NaC10NF14 [P-1] by r²SCAN -> unit cell volume 626.6 Å³, number of atoms in the cell 52, volume per atom 12.05 Å³
Ge₄OF₆ [#146] by rev-vdW-DF2 -> unit cell volume (hexagonal axes, Z = 3) 648.6 Å³, volume per atom 19.65 Å³